Calculated properties

compound, symmetry, theory, colour CIELAB (L*), colour CIELAB (a*), colour CIELAB (b*), colour CIELAB (C*)
LaCuAu4In2, "R-3m, #166", DFT (r2SCAN), 84, -2, 7, 7